wolframite-type NiMoO4 in P2/c by r²SCAN+U → thermal-conductivity-weighted median phonon mean free path Λ_50 at 300 K (Boltzmann transport, r2SCAN with Hubbard U) 23.8 nm, four-phonon contribution to the total scattering rate of heat-carrying phonons at 300 K (BTE, r2SCAN+U) 4.3 %